| compound | symmetry | method | mean distance from the Rb site to its 6 nearest neighbours [Å] |
|---|---|---|---|
| monoclinic Rb<sub>2</sub>YBiS<sub>4</sub> | P2/m | r2SCAN | 3.328 |